Computed values

r2SCAN+U run on AgMo₃O₁₄P₂ [P2₁/m], (101̄) slab, terminated by O over MoO₃ finished: filled surface states above valence top = 0.38 eV, tensile surface stress averaged over directions = 0.3 N/m
r2SCAN meta-GGA run on BaSiF6 [R-3m], (11-20) surface, ending in 2 F over BaSiF2 finished: filled surface states above valence top = 0.14 eV, empty surface states below conduction bottom = 0.40 eV, tensile surface stress averaged over directions = 0.7 N/m
r2SCAN meta-GGA run on SiC [P3m1], (11-20) surface, ending in SiC over SiC finished: filled surface states above valence top = 0.42 eV, empty surface states below conduction bottom = 0.63 eV, tensile surface stress averaged over directions = -1.2 N/m
r2SCAN meta-GGA run on olivine-type Al₂MgS₄, (100) slab, terminated by Mg over 2 S finished: filled surface states above valence top = 0.27 eV, tensile surface stress averaged over directions = -1.8 N/m
r2SCAN meta-GGA run on GaNbO₄ [C2/m], (010) slab, terminated by GaNbO₄ over GaNbO₄ finished: filled surface states above valence top = 0.44 eV, empty surface states below conduction bottom = 0.18 eV, tensile surface stress averaged over directions = 1.5 N/m
r2SCAN meta-GGA run on Sr3ZnTa2O9 [P-3m1], (10-11) surface, ending in half a plane of ZnO2 over SrO finished: filled surface states above valence top = 0.32 eV, empty surface states below conduction bottom = 0.39 eV, tensile surface stress averaged over directions = 0.2 N/m
r2SCAN+U run on F₃OW [P2₁2₁2₁], (101) slab, terminated by F over a half-occupied layer of F, F, F and W finished: filled surface states above valence top = 0.93 eV, tensile surface stress averaged over directions = -0.2 N/m
r2SCAN meta-GGA run on Ba₂O₃Sr [Fddd], (102) slab, terminated by BaSrO₂ over Ba₂O₂ finished: filled surface states above valence top = 0.13 eV, tensile surface stress averaged over directions = 1.0 N/m
r2SCAN meta-GGA run on B₂O₆Zn₃ [P1̄], (100) slab, terminated by a half-occupied layer of Zn₂O₄ over Zn finished: filled surface states above valence top = 0.58 eV, tensile surface stress averaged over directions = -0.1 N/m
r2SCAN+U run on Ba₃Mn₂O₈ [R3̄m], (101̄1) slab, terminated by a half-occupied layer of Ba over Ba and O finished: filled surface states above valence top = 0.17 eV, tensile surface stress averaged over directions = 0.6 N/m
r2SCAN+U run on F₆NiPt [R3̄], (101̄4) slab, terminated by a half-occupied layer of F over a half-occupied layer of F and NiPtF₂ finished: filled surface states above valence top = 1.09 eV, empty surface states below conduction bottom = 0.29 eV, tensile surface stress averaged over directions = 0.7 N/m
r2SCAN meta-GGA run on AlLa₃NiS₇ [P6₃], (112̄0) slab, terminated by La over La finished: filled surface states above valence top = 0.23 eV, tensile surface stress averaged over directions = 0.4 N/m
r2SCAN meta-GGA run on Ga₄O₈Sn [C2/m], (001) slab, terminated by O over Ga finished: filled surface states above valence top = 1.26 eV, tensile surface stress averaged over directions = 1.9 N/m
r2SCAN meta-GGA run on InAl2N3 [Cmc21], (310) surface, ending in InAlN2 over Al finished: filled surface states above valence top = 0.47 eV, empty surface states below conduction bottom = 0.59 eV, tensile surface stress averaged over directions = -1.4 N/m